IrPt3 (space group Pmmm) | OFR2 | unit-cell volume (Z = 1) 59.46 Å³
Ca2GaNbO6 (space group I4/m) | PBEsol | cell volume (20 atoms) 229.5 Å³
HfAuIn (space group F-43m) | TM | unit cell volume (Z = 4) 260.7 Å³
Ti3TaNb4Ru8 (space group P4mm) | PBE | unit-cell volume (16 atoms) 247.1 Å³ | volume per atom 15.44 Å³
LuInV2O8 (space group I-4) | AM05+U | unit cell volume 269.3 Å³ | number of formula units Z 2 | volume per atom 11.22 Å³
MnPbO4 (space group Cmmm) | PBE+U | unit cell volume 146.5 Å³ | number of formula units Z 2 | volume per atom 12.20 Å³
InGaAlP3 (space group Imm2) | GFN1-xTB (tight binding) | volume of the conventional unit cell 277.7 Å³ | number of formula units Z 2 | volume per atom 23.14 Å³
Au3Ni (space group P6_3/mmc) | r2SCAN | cell volume 126.5 Å³ | number of formula units Z 2
HfPtCuSi2 (space group I-4m2) | r²SCAN+rVV10 | volume of the conventional unit cell (10 atoms) 148.1 Å³ | volume per atom 14.81 Å³
NbNi4Al5 (space group P4/mmm) | PBEsol | volume of the unit cell 126.3 Å³ | number of atoms in the cell 10
ScInAl2O6 (space group P2_1/m) | r2SCAN | conventional cell volume 229.8 Å³ | number of atoms in the cell 20 | volume per atom 11.49 Å³
MgAuInS2 (space group P4mm) | r²SCAN+rVV10 | unit cell volume (5 atoms) 111.0 Å³ | volume per atom 22.20 Å³
HgCPN (space group P21/m) | r²SCAN+rVV10 | volume of the conventional unit cell (Z = 2) 160.2 Å³ | volume per atom 20.02 Å³
ordered V2In0.5Ga0.5 (space group C2/m) | optB88-vdW | unit cell volume 182.4 Å³ | number of atoms in the cell 12
zincblende ScN | PET-OMat-S+D3(BJ) (machine-learned potential) | cell volume 114.6 Å³ | number of formula units Z 4 | volume per atom 14.32 Å³
SrMgAg2In2 (space group P-3m1) | r2SCAN | conventional cell volume (6 atoms) 149.3 Å³
C18H8N4O2 (space group P21/c) | HSE06+D3(BJ) (remark: doubtful: the cell isn't fully relaxed) | unit cell volume 634.7 Å³ | number of formula units Z 2 | volume per atom 9.917 Å³
Al2Ni3In (space group R-3m) | r2SCAN | cell volume (hexagonal axes, 18 atoms) 250.3 Å³
Ca2Hf3O8 (space group R-3m) | r2SCAN | unit cell volume (hexagonal axes, Z = 3) 552.2 Å³
Ba2Hg (space group I4/mmm) | optB86b-vdW | unit cell volume (6 atoms) 258.5 Å³
low cristobalite (SiO2) | PET-OMat-S (machine-learned potential) | cell volume V (Z = 4) 183.9 Å³
Li2LaNiO4 (space group I-42m) | r²SCAN+U | conventional cell volume (16 atoms) 183.4 Å³
NiCr2SiO6 (space group P-1) | r²SCAN+U | unit-cell volume (20 atoms) 198.6 Å³ | volume per atom 9.930 Å³
tolbachite (CuCl2) (space group C2/m) | LDA | unit-cell volume 111.3 Å³ | number of formula units Z 2
Na5Al3F14 (space group P4/mnc) | r²SCAN+rVV10 | volume of the unit cell 492.4 Å³ | number of formula units Z 2
SrTa2O6 (space group C2/m) | SevenNet-l3i5 (machine-learned potential) | cell volume (Z = 2) 272.1 Å³ | volume per atom 15.12 Å³
ZnSnGe2O4 (space group I4mm) | LDA | unit cell volume (16 atoms) 223.9 Å³
CaGeCl4 (space group C2/m) | r²SCAN+rVV10 | unit cell volume (Z = 2) 317.5 Å³ | volume per atom 26.46 Å³
MgTi2Pd3 (space group P4/mmm) | r2SCAN | unit-cell volume 93.30 Å³ | number of formula units Z 1
In5BN6 (space group P31m) | GFN1-xTB (tight binding) | unit cell volume 180.0 Å³ | number of formula units Z 1
TlBiTe2 (space group R3m) | HSE06+D3 | volume of the unit cell (hexagonal axes) 400.2 Å³ | number of formula units Z 3
Sc3MoRu2 (space group P4/mmm) | rMS-RPBEl | unit cell volume 104.0 Å³ | number of atoms in the cell 6